LaRh2B2N [I4/mmm, #139]
functional: DFT-r2SCAN
plasma frequency: 4.26 eV
rms Fermi velocity: 7.62 ×10⁵ m/s
resistivity times mean free path: 21.0 ×10⁻¹⁶ Ω m²
lowest plasma frequency: 4.14 eV
highest plasma frequency: 4.49 eV
resistivity times mean free path along best axis: 18.9 ×10⁻¹⁶ Ω m²

YIrSi [P21/c]
functional: DFT-r2SCAN
plasma frequency: 1.64 eV
rms Fermi velocity: 2.61 ×10⁵ m/s
resistivity times mean free path: 51.9 ×10⁻¹⁶ Ω m²
lowest plasma frequency: 1.53 eV
highest plasma frequency: 1.73 eV
resistivity times mean free path along best axis: 48.4 ×10⁻¹⁶ Ω m²

La6Ir2C [P21/c, #14]
functional: DFT-r2SCAN
plasma frequency: 1.61 eV
rms Fermi velocity: 1.72 ×10⁵ m/s
resistivity times mean free path: 35.2 ×10⁻¹⁶ Ω m²
lowest plasma frequency: 1.49 eV
highest plasma frequency: 1.80 eV
resistivity times mean free path along best axis: 29.9 ×10⁻¹⁶ Ω m²

Nb4V2Si5 [Ibam, #72]
functional: DFT-r2SCAN
plasma frequency: 2.66 eV
rms Fermi velocity: 2.62 ×10⁵ m/s
resistivity times mean free path: 20.0 ×10⁻¹⁶ Ω m²
lowest plasma frequency: 2.04 eV
highest plasma frequency: 3.13 eV
resistivity times mean free path along best axis: 15.9 ×10⁻¹⁶ Ω m²

ZrTaIr2 [Pmma, #51]
functional: DFT-r2SCAN
plasma frequency: 4.34 eV
rms Fermi velocity: 4.52 ×10⁵ m/s
resistivity times mean free path: 12.6 ×10⁻¹⁶ Ω m²
lowest plasma frequency: 3.70 eV
highest plasma frequency: 5.34 eV
resistivity times mean free path along best axis: 8.06 ×10⁻¹⁶ Ω m²

Rh2TaIn [P4/mmm, #123]
functional: DFT-r2SCAN
plasma frequency: 5.34 eV
rms Fermi velocity: 5.60 ×10⁵ m/s
resistivity times mean free path: 10.7 ×10⁻¹⁶ Ω m²
lowest plasma frequency: 4.98 eV
highest plasma frequency: 6.00 eV
resistivity times mean free path along best axis: 10.7 ×10⁻¹⁶ Ω m²

La2Ni3GaSi4 [P-4m2, #115]
functional: DFT-r2SCAN
plasma frequency: 4.37 eV
rms Fermi velocity: 5.74 ×10⁵ m/s
resistivity times mean free path: 15.3 ×10⁻¹⁶ Ω m²
lowest plasma frequency: 2.31 eV
highest plasma frequency: 5.10 eV
resistivity times mean free path along best axis: 11.5 ×10⁻¹⁶ Ω m²

Sr2Ir3Zn9 [C2/c, #15]
functional: DFT-r2SCAN
plasma frequency: 2.72 eV
rms Fermi velocity: 3.31 ×10⁵ m/s
resistivity times mean free path: 24.4 ×10⁻¹⁶ Ω m²
lowest plasma frequency: 2.70 eV
highest plasma frequency: 2.75 eV
resistivity times mean free path along best axis: 23.7 ×10⁻¹⁶ Ω m²

Sc5IrAl4 [P4/mmm]
functional: DFT-r2SCAN
plasma frequency: 3.43 eV
rms Fermi velocity: 4.71 ×10⁵ m/s
resistivity times mean free path: 20.8 ×10⁻¹⁶ Ω m²
lowest plasma frequency: 2.48 eV
highest plasma frequency: 3.82 eV
resistivity times mean free path along best axis: 17.3 ×10⁻¹⁶ Ω m²

Ta5Nb5W2 [C2/m, #12]
functional: DFT-r2SCAN
plasma frequency: 5.33 eV
rms Fermi velocity: 4.22 ×10⁵ m/s
resistivity times mean free path: 7.96 ×10⁻¹⁶ Ω m²
lowest plasma frequency: 4.89 eV
highest plasma frequency: 5.57 eV
resistivity times mean free path along best axis: 7.37 ×10⁻¹⁶ Ω m²

Ta5Nb4Sn2 [P-1]
functional: DFT-r2SCAN
plasma frequency: 2.99 eV
rms Fermi velocity: 2.81 ×10⁵ m/s
resistivity times mean free path: 17.0 ×10⁻¹⁶ Ω m²
lowest plasma frequency: 2.38 eV
highest plasma frequency: 3.31 eV
resistivity times mean free path along best axis: 14.2 ×10⁻¹⁶ Ω m²

TiPdPtIn [F-43m]
functional: DFT-r2SCAN
plasma frequency: 3.99 eV
rms Fermi velocity: 3.60 ×10⁵ m/s
resistivity times mean free path: 11.8 ×10⁻¹⁶ Ω m²

ScCoAl2 [Cmcm, #63]
functional: DFT-r2SCAN
plasma frequency: 4.03 eV
rms Fermi velocity: 3.81 ×10⁵ m/s
resistivity times mean free path: 12.1 ×10⁻¹⁶ Ω m²
lowest plasma frequency: 3.63 eV
highest plasma frequency: 4.35 eV
resistivity times mean free path along best axis: 10.9 ×10⁻¹⁶ Ω m²

AgAl2 [P3m1]
functional: DFT-r2SCAN
plasma frequency: 6.34 eV
rms Fermi velocity: 9.55 ×10⁵ m/s
resistivity times mean free path: 12.4 ×10⁻¹⁶ Ω m²
lowest plasma frequency: 5.58 eV
highest plasma frequency: 6.69 eV
resistivity times mean free path along best axis: 11.3 ×10⁻¹⁶ Ω m²

SmCoGa5 [P4/mmm, #123]
functional: DFT-r2SCAN
plasma frequency: 4.78 eV
rms Fermi velocity: 7.68 ×10⁵ m/s
resistivity times mean free path: 16.9 ×10⁻¹⁶ Ω m²
lowest plasma frequency: 3.57 eV
highest plasma frequency: 5.28 eV
resistivity times mean free path along best axis: 14.0 ×10⁻¹⁶ Ω m²

Sc2IrGe2 [P4/mbm, #127]
functional: DFT-r2SCAN
plasma frequency: 3.37 eV
rms Fermi velocity: 3.78 ×10⁵ m/s
resistivity times mean free path: 17.0 ×10⁻¹⁶ Ω m²
lowest plasma frequency: 3.02 eV
highest plasma frequency: 3.98 eV
resistivity times mean free path along best axis: 12.1 ×10⁻¹⁶ Ω m²

BiHfIrO6 [P-31c]
functional: DFT-r2SCAN
plasma frequency: 1.08 eV
rms Fermi velocity: 1.59 ×10⁵ m/s
resistivity times mean free path: 71.5 ×10⁻¹⁶ Ω m²
lowest plasma frequency: 1.03 eV
highest plasma frequency: 1.17 eV
resistivity times mean free path along best axis: 62.9 ×10⁻¹⁶ Ω m²

Mg4AgZn3 [R-3m]
functional: DFT-r2SCAN
plasma frequency: 7.95 eV
rms Fermi velocity: 12.3 ×10⁵ m/s
resistivity times mean free path: 9.87 ×10⁻¹⁶ Ω m²
lowest plasma frequency: 7.75 eV
highest plasma frequency: 8.05 eV
resistivity times mean free path along best axis: 9.52 ×10⁻¹⁶ Ω m²

MgZr3Ti2 [P4/mmm, #123]
functional: DFT-r2SCAN
plasma frequency: 3.60 eV
rms Fermi velocity: 3.21 ×10⁵ m/s
resistivity times mean free path: 13.3 ×10⁻¹⁶ Ω m²
lowest plasma frequency: 2.71 eV
highest plasma frequency: 3.97 eV
resistivity times mean free path along best axis: 10.6 ×10⁻¹⁶ Ω m²

La8Sn3Te4S [R-3m, #166]
functional: r2SCAN+rVV10
plasma frequency: 2.81 eV
rms Fermi velocity: 5.62 ×10⁵ m/s
resistivity times mean free path: 34.8 ×10⁻¹⁶ Ω m²
lowest plasma frequency: 2.81 eV
highest plasma frequency: 2.82 eV
resistivity times mean free path along best axis: 34.6 ×10⁻¹⁶ Ω m²

CuAg4Au4 [I4/mmm, #139]
functional: DFT-r2SCAN
plasma frequency: 7.79 eV
rms Fermi velocity: 12.2 ×10⁵ m/s
resistivity times mean free path: 10.3 ×10⁻¹⁶ Ω m²
lowest plasma frequency: 7.68 eV
highest plasma frequency: 8.00 eV
resistivity times mean free path along best axis: 9.64 ×10⁻¹⁶ Ω m²

Zr4C2BiP [P-6m2, #187]
functional: DFT-r2SCAN
plasma frequency: 3.52 eV
rms Fermi velocity: 4.13 ×10⁵ m/s
resistivity times mean free path: 18.1 ×10⁻¹⁶ Ω m²
lowest plasma frequency: 1.46 eV
highest plasma frequency: 4.19 eV
resistivity times mean free path along best axis: 13.1 ×10⁻¹⁶ Ω m²

D011 nickel trialuminide
functional: DFT-r2SCAN
plasma frequency: 4.91 eV
rms Fermi velocity: 6.99 ×10⁵ m/s
resistivity times mean free path: 15.5 ×10⁻¹⁶ Ω m²
lowest plasma frequency: 4.66 eV
highest plasma frequency: 5.30 eV
resistivity times mean free path along best axis: 13.1 ×10⁻¹⁶ Ω m²

Sr2YMn2O7 [P21/m, #11]
functional: r2SCAN+U
plasma frequency: 2.61 eV
rms Fermi velocity: 6.47 ×10⁵ m/s
resistivity times mean free path: 47.5 ×10⁻¹⁶ Ω m²
lowest plasma frequency: 0.36 eV
highest plasma frequency: 3.32 eV
resistivity times mean free path along best axis: 29.6 ×10⁻¹⁶ Ω m²